Mg$_{4}$RhNi (I422); r2SCAN; volume of the unit cell (Z = 2): 211.0 Å³
Ca$_{3}$ZnN$_{2}$O (P4/mmm); HSE06; volume of the unit cell (7 atoms): 108.1 Å³
KNbO3 (Pm-3m); PBEsol; volume of the unit cell (5 atoms): 63.33 Å³
Ba$_{5}$Mg$_{19}$Ge$_{12}$ (P-62m); r2SCAN; volume of the unit cell (Z = 1): 847.4 Å³; volume per atom: 23.54 Å³